Calculated properties

β-AlGaO3/β-Ga2O3 heterostructure, coherently strained to (010)-oriented β-Al1.5In0.25Ga0.25O3 by a dielectric-dependent hybrid+SOC => band offset CBM(β-Ga2O3) − CBM(β-AlGaO3) -1.132 eV, calculated band gap of β-AlGaO3 6.339 eV, calculated band gap of β-Ga2O3 5.195 eV
SrxPb1−xZrO3 (x = 0.5)/La0.5Bi0.5Sc0.25Lu0.75O3 heterostructure, coherently strained to (001)-oriented PbHfO3 by a dielectric-dependent hybrid+SOC (remark: this method failed a lab check: barrier for electrons) => band offset CBM(La0.5Bi0.5Sc0.25Lu0.75O3) − CBM(Sr0.5Pb0.5ZrO3) -0.522 eV
InxAl1−xAs (x = 0.4375)/InxAl1−xP (x = 0.9375) heterostructure, coherently strained to (001)-oriented InP by HSE06+SOC => band offset CBM(In0.9375Al0.0625P) − CBM(In0.4375Al0.5625As) -0.228 eV, band offset VBM(In0.4375Al0.5625As) − VBM(In0.9375Al0.0625P) 0.183 eV, calculated band gap of In0.4375Al0.5625As 1.528 eV, calculated band gap of In0.9375Al0.0625P 1.483 eV
In0.9375Ga0.0625P/In0.125Ga0.875As on InP(001) by HSE06+SOC => band offset CBM(In0.125Ga0.875As) − CBM(In0.9375Ga0.0625P) -0.194 eV, band offset VBM(In0.9375Ga0.0625P) − VBM(In0.125Ga0.875As) -0.555 eV, calculated band gap of In0.9375Ga0.0625P 1.365 eV, calculated band gap of In0.125Ga0.875As 0.616 eV
Cd0.9375Mg0.0625S0.5Se0.5/Hg0.25Mg0.75S0.625Te0.375 heterostructure, coherently strained to (001)-oriented MgSe0.8125Te0.1875 by HSE06+SOC => band offset CBM(Hg0.25Mg0.75S0.625Te0.375) − CBM(Cd0.9375Mg0.0625S0.5Se0.5) 0.499 eV, band offset VBM(Cd0.9375Mg0.0625S0.5Se0.5) − VBM(Hg0.25Mg0.75S0.625Te0.375) -0.402 eV, calculated band gap of Cd0.9375Mg0.0625S0.5Se0.5 1.778 eV, calculated band gap of Hg0.25Mg0.75S0.625Te0.375 1.875 eV
In0.0625Al0.5625Ga0.375N/InxGa1−xN (x = 0.125) heterostructure, coherently strained to (0001)-oriented GaN by HSE06+SOC => band offset CBM(In0.125Ga0.875N) − CBM(In0.0625Al0.5625Ga0.375N) -0.791 eV, calculated band gap of In0.0625Al0.5625Ga0.375N 3.95 eV, calculated band gap of In0.125Ga0.875N 2.75 eV
In0.5625Al0.4375As/InAs0.125P0.875 on InP(001) by HSE06+SOC => band offset CBM(InAs0.125P0.875) − CBM(In0.5625Al0.4375As) -0.206 eV, band offset VBM(In0.5625Al0.4375As) − VBM(InAs0.125P0.875) 0.147 eV, calculated band gap of In0.5625Al0.4375As 1.293 eV, calculated band gap of InAs0.125P0.875 1.234 eV
indium phosphide/In0.8125Ga0.1875As0.9375P0.0625 heterostructure, coherently strained to (001)-oriented InP by HSE06+SOC => band offset CBM(In0.8125Ga0.1875As0.9375P0.0625) − CBM(InP) -0.411 eV, band offset VBM(InP) − VBM(In0.8125Ga0.1875As0.9375P0.0625) -0.498 eV, calculated band gap of InP 1.384 eV, calculated band gap of In0.8125Ga0.1875As0.9375P0.0625 0.475 eV
InxAl1−xAs (x = 0.375)/GaAs1−xSbx (x = 0.9375) heterostructure, coherently strained to (110)-oriented InP by HSE06+SOC => band offset CBM(GaAs0.0625Sb0.9375) − CBM(In0.375Al0.625As) 0.0401 eV, band offset VBM(In0.375Al0.625As) − VBM(GaAs0.0625Sb0.9375) -1.17 eV, calculated band gap of In0.375Al0.625As 1.56 eV, calculated band gap of GaAs0.0625Sb0.9375 0.428 eV
β-Al0.5Ga1.5O3/β-Al1.25In0.5Ga0.25O3 on β-Al1.25In0.5Ga0.25O3(001) by a dielectric-dependent hybrid+SOC => band offset CBM(β-Al1.25In0.5Ga0.25O3) − CBM(β-Al0.5Ga1.5O3) 0.125 eV, calculated band gap of β-Al0.5Ga1.5O3 5.291 eV, calculated band gap of β-Al1.25In0.5Ga0.25O3 5.581 eV
Al0.9375Ga0.0625As0.375Sb0.625/gallium antimonide heterostructure, coherently strained to (001)-oriented Al0.125Ga0.875Sb by HSE06+SOC => band offset CBM(GaSb) − CBM(Al0.9375Ga0.0625As0.375Sb0.625) -0.177 eV, band offset VBM(Al0.9375Ga0.0625As0.375Sb0.625) − VBM(GaSb) -0.538 eV, calculated band gap of Al0.9375Ga0.0625As0.375Sb0.625 1.294 eV, calculated band gap of GaSb 0.579 eV
AlAs1−xSbx (x = 0.6875)/InxGa1−xAs (x = 0.625) heterostructure, coherently strained to (001)-oriented InP by HSE06+SOC => band offset CBM(In0.625Ga0.375As) − CBM(AlAs0.3125Sb0.6875) -0.966 eV, band offset VBM(AlAs0.3125Sb0.6875) − VBM(In0.625Ga0.375As) 0.179 eV, calculated band gap of AlAs0.3125Sb0.6875 1.324 eV, calculated band gap of In0.625Ga0.375As 0.536 eV